Simulation summary

According to PBEsol+DMFT, HfCoGe in P-62m, hexagonal has an electronic heat capacity coefficient γ of 9.510 mJ/(mol K²).

According to PBEsol+DMFT, NiPt3Au4 in R-3m, rhombohedral has an electronic heat capacity coefficient γ of 16.584 mJ/(mol K²).

According to PBEsol+DMFT, ZrTiSb2O in C2/m has an electronic heat capacity coefficient γ of 7.545 mJ/(mol K²).

At the PBEsol+DMFT level, Ni5TiS2 in I4/mmm, tetragonal shows an electronic heat capacity coefficient γ of 14.264 mJ/(mol K²).

According to PBEsol+DMFT, Hf3NbC3N in Amm2, orthorhombic has an electronic heat capacity coefficient γ of 5.040 mJ/(mol K²).

At the PBEsol+DMFT level, Mg3Rh2Cu in Cmmm, orthorhombic shows an electronic heat capacity coefficient γ of 3.036 mJ/(mol K²).

At the PBEsol+DMFT level, a two-dimensional crystal of TiTe2 in R-3m, rhombohedral (2 monolayers) shows an electronic heat capacity coefficient γ of 4.233 mJ/(mol K²).

At the PBEsol+DMFT level, Co3Pt2Cu in C2/m, monoclinic (biaxial ε_∥ = -0.75%, (001) plane) shows an electronic heat capacity coefficient γ of 120.48 mJ/(mol K²).

According to PBEsol+DMFT, NbAg3 in P4/nmm, tetragonal has an electronic heat capacity coefficient γ of 5.424 mJ/(mol K²).

At the PBEsol+DMFT level, ZrTaV4 in I-4m2, tetragonal shows an electronic heat capacity coefficient γ of 42.906 mJ/(mol K²).

According to PBEsol+DMFT, TiNb2Mn3 in P4/mmm, tetragonal (uniaxially strained by +1.2% along [001]) has an electronic heat capacity coefficient γ of 20.412 mJ/(mol K²).

At the PBEsol+DMFT level, a (1 1 0)-oriented TaCo2In surface in Fm-3m, cubic (film thickness 4.3 Å) shows an electronic heat capacity coefficient γ of 15.280 mJ/(mol K²).

According to PBEsol+DMFT, La2NiGa10 in I4/mmm, tetragonal (biaxial ε_∥ = +3%, (100) plane) (remark: doubtful: the k-mesh, or the interpolation on it, may be too coarse) has an electronic heat capacity coefficient γ of 7.84 mJ/(mol K²).

According to PBEsol+DMFT, Rh3Co in Pm-3m, cubic (uniaxially strained by +0.75% along [110]) has an electronic heat capacity coefficient γ of 26.272 mJ/(mol K²).

At the PBEsol+DMFT level, TiW2Al6 in C222, orthorhombic (P = 9 GPa) shows an electronic heat capacity coefficient γ of 19.404 mJ/(mol K²).

At the PBEsol+DMFT level, FeCuGa2 in P4/mmm shows an electronic heat capacity coefficient γ of 26.176 mJ/(mol K²).

At the PBEsol+DMFT level, a (0 1 0)-oriented MgTiAu4 surface in Cmmm, orthorhombic (film thickness 4.3 Å) shows an electronic heat capacity coefficient γ of 37.218 mJ/(mol K²).

According to PBEsol+DMFT, Zr2Co2Al in Immm, orthorhombic has an electronic heat capacity coefficient γ of 13.515 mJ/(mol K²).

According to PBEsol+DMFT, Mo2CoPt in I4/mmm, tetragonal has an electronic heat capacity coefficient γ of 10.588 mJ/(mol K²).

According to PBEsol+DMFT, MgNb2C in R3m, rhombohedral has an electronic heat capacity coefficient γ of 4.752 mJ/(mol K²).

According to PBEsol+DMFT, Nb2WAl in Fm-3m, cubic has an electronic heat capacity coefficient γ of 13.464 mJ/(mol K²).

At the PBEsol+DMFT level, Ti7Fe6 in R-3m shows an electronic heat capacity coefficient γ of 73.74 mJ/(mol K²).

According to PBEsol+DMFT, NbSnPtS6 in P3m1, trigonal has an electronic heat capacity coefficient γ of 7.560 mJ/(mol K²).

According to PBEsol+DMFT, ordered Pd2Ge0.5Si0.5 in P4/mmm, tetragonal has an electronic heat capacity coefficient γ of 2.424 mJ/(mol K²).

At the PBEsol+DMFT level, NiAg8 in I4/mmm shows an electronic heat capacity coefficient γ of 10.917 mJ/(mol K²).

At the PBEsol+DMFT level, IrRhAl6 in C2/m, monoclinic shows an electronic heat capacity coefficient γ of 4.160 mJ/(mol K²).

According to PBEsol+DMFT, Pd2Ni4ZnCd5 in I4/mmm, tetragonal has an electronic heat capacity coefficient γ of 18.61 mJ/(mol K²).

According to PBEsol+DMFT, Ta4FeRh in P4/mcc, tetragonal has an electronic heat capacity coefficient γ of 14.940 mJ/(mol K²).

At the PBEsol+DMFT level, TiIrO3 in R3c, rhombohedral shows an electronic heat capacity coefficient γ of 34.485 mJ/(mol K²).

At the PBEsol+DMFT level, cubic perovskite CaNbO3 in Pm-3m shows an electronic heat capacity coefficient γ of 4.055 mJ/(mol K²).

According to PBEsol+DMFT, FeMn2S4 in C2/m, monoclinic has an electronic heat capacity coefficient γ of 78.61 mJ/(mol K²).

At the PBEsol+DMFT level, rutile NbO2 in P42/mnm shows an electronic heat capacity coefficient γ of 4.203 mJ/(mol K²).